Calculated properties

r²SCAN with HSE06 band edges predicts that a vacant oxygen site in mullite-type Bi2Al4O9 (4g site at (0.14, 0.07, 0)) (remark: further charges may be stable) has a zero phonon line (hole capture at charge +1) of 2.43 eV, a relaxation energy (hole capture at charge +1) of 1.15 eV, a mean phonon energy (hole capture at charge +1) of 43 meV, a lower bound on the Huang Rhys factor (hole capture at charge +1) of 26.7, a classical barrier to nonradiative capture (hole capture at charge +1) of 0.35 eV and an emission peak if radiative (hole capture at charge +1) of 1.28 eV.
r²SCAN+rVV10 predicts that Y4SnBiSe2 (P2/m) has an elastic constant (C11) of 118 GPa, an elastic constant (C12) of 37.3 GPa, an elastic constant (C13) of 45.4 GPa, an elastic constant (C22) of 117 GPa, an elastic constant (C23) of 49.1 GPa and an elastic constant (C33) of 109 GPa.
DFT (r2SCAN) predicts that SrTb2S4 (Pnma) has a mean Bader basin volume (Sr) of 19.0 Å³, a mean Bader basin volume (Tb) of 16.2 Å³ and a mean Bader basin volume (S) of 30.6 Å³.
r²SCAN+rVV10 with HSE06 band edges gives a vacant sulfur site in Dy4Te3S4 (C2/m) (4g site at (0, 0.28, 0)) (remark: further charges may be stable) an emission width at 300 K (hole capture at charge +1) of 0.46 eV.
DFT (r2SCAN) gives SrMg4Rh2 (P42/mnm) a quadrupole coupling size (Mg) of 7.47 MHz, a highest NQR line (Mg) of 2.17 MHz, a field gradient Vzz (Rh) of -3.33 ×10²¹ V/m² and a field gradient's asymmetry (Rh) of 0.20.
HSE06 with spin–orbit coupling gives holes in Sc2OSe2 (C2/m) a highest power factor over relaxation time (300 K) of 6.6 ×10¹⁰ W/(m K² s), a highest power factor over relaxation time (600 K) of 20 ×10¹⁰ W/(m K² s) and a highest power factor over relaxation time (900 K) of 36 ×10¹⁰ W/(m K² s).
r²SCAN+U gives U2Pu3O10 (C2/m) a volume of 13.3 Å³ per atom.
r²SCAN with spin–orbit coupling predicts that MnNi14Pt (Amm2) has a magnetic anisotropy constant of 0.045 MJ/m³, a magnetic anisotropy energy of 0.0033 meV per magnetic atom and a spin magnetisation of 0.94 T.
r²SCAN with HSE06 band edges predicts that O vacancy in Sr2MgWO6 (I4/m) (site 8h at 0.22 0.29 0, in the growth that favours it most) (remark: further charges may be stable) has a formation energy with Fermi level at valence band top (charge +2) of -5.10 eV, a formation energy with Fermi level at valence band top (charge +1) of -1.64 eV and a formation energy with Fermi level at valence band top (charge 0) of 2.29 eV.
DFT (r2SCAN) predicts that TiCoPt (Cmcm) has a bulk modulus of 190 GPa.
HSE06+BSE predicts that Tl2SnF2Cl4 (C2/m) ((001)-plane biaxial strain: +2%) has a binding energy of the lowest direct exciton of 0.994 eV, an energy of the lowest bright exciton of 3.686 eV and a refractive index at 589 nm with excitons of 2.115.
DFT (r2SCAN) gives CaMgPuN3 (P21/m) an electrons per atom (filled shells, Pu 6d) of 1.8, a band centre from the Fermi level (filled shells, Pu 6d) of -3.43 eV, an electrons per atom (filled shells, Pu 5f) of 4.9, a band centre from the Fermi level (filled shells, Pu 5f) of -1.73 eV, an electrons per atom (filled shells, N 2p) of 4.2 and a band centre from the Fermi level (filled shells, N 2p) of -2.70 eV.
HSE06 with spin–orbit coupling predicts that holes in BaCu2P2S6 (P-1) has a Seebeck coefficient at 300 K (doping 1e+18 per cm³) of 586 μV/K, a Seebeck coefficient at 300 K (doping 1e+19 per cm³) of 390 μV/K, a Seebeck coefficient at 300 K (doping 1e+20 per cm³) of 214 μV/K and a Seebeck coefficient at 300 K (doping 1e+21 per cm³) of 92 μV/K.
DFT (r2SCAN) predicts that the shandite Rh3Sn2S2 (0001) surface (terminated by S over Rh3Sn) has a work function of 5.54 eV.
TASK gives ErBiW2O9 (Pnma) (at the r²SCAN equilibrium geometry) (remark: 4f levels left out) a calculated band gap of 3.69 eV.
DFT (r2SCAN) gives Ti4C3Sb (P63/mmc) a shear modulus of 119 GPa, a Young's modulus of 294 GPa, a Poisson ratio of 0.24, a density of 5.83 g/cm³, a hydrostatic bulk modulus of 187 GPa and a universal anisotropy index of 0.01.
r²SCAN+rVV10 gives InTeBr (P21/c) a mean phonon frequency (In) of 118 cm-1, a mean phonon frequency (Te) of 108 cm-1 and a mean phonon frequency (Br) of 87 cm-1.
HSE06+D3 gives BaCd2As2 (Pnma) a volume of 25.8 Å³ per atom.
DFT (r2SCAN) predicts that Sr2NiZn3Ge4 (P-4m2) has a permittivity at 633 nm (ε1) of 2.2 and a permittivity at 633 nm (ε2) of 10.
G₀W₀@r²SCAN predicts that CaIrB (Cmce) has a lifetime of electrons at 2 eV by G0W0 of 5.7 fs, an inelastic mean free path of electrons at 2 eV by G0W0 of 2.08 nm, an inelastic mean free path of electrons at 5 eV by G0W0 of 0.5 nm, a lifetime of holes at 2 eV by G0W0 of 7.5 fs and an inelastic mean free path of holes at 2 eV by G0W0 of 1.4 nm.
r²SCAN+U predicts that CePu2O4 (Fd-3m) has a volume of 17.8 Å³ per atom.
DFT (r2SCAN) predicts that Sc3B4 (Immm) has a nearest neighbours (B–B) of 1.82 Å and a nearest neighbours (Sc–B) of 2.50 Å.
DFT (PBEsol) predicts that MnIrPt2 (P4/mmm) has a density of states within about 0.4 eV of the Fermi level of 0.880 states/eV per atom and a largest spin moment on one atom of 3.422 μB.
r²SCAN, from the elastic constants predicts that LiMgAlF6 (P312) has a longitudinal sound speed of a polycrystal of 7.33 km/s, a shear sound speed of a polycrystal of 4.29 km/s and a Debye temperature from the elastic constants of 661 K.